Simulation summary

| Compound | Space group | Functional | Remark | Result |
|---|---|---|---|---|
| Al1 Ga1 Ir2 Li2 Ta2 | P-4m2 | r2SCAN | - | volume of the unit cell 114.7 Å³; number of formula units Z 1 |
| Au1 Ga1 O2 | P6_3/mmc | r2SCAN | - | volume of the unit cell 96.16 Å³; number of atoms in the cell 8 |
| Al1 Ge1 In1 Te3 | P3m1 | LAK | doubtful: it relaxed to a cell whose proportions differ from the given one's by over 8% | volume of the unit cell (6 atoms) 199.3 Å³ |
| ZnCdMnNbO6 | P1 | HSE06 | - | volume of the unit cell 113.2 Å³; number of formula units Z 1 |